Calculated properties

According to r2SCAN with the gap of HSE06, with independent particles, LiGaN (P-3m1, #164) (gap: HSE06, wavelength: 225, period: 100, width: 30, height: 150) has an index of refraction of the film at 225 nm of 2.96 and an extinction coefficient κ of the film at a wavelength of 225 nm of 0.92.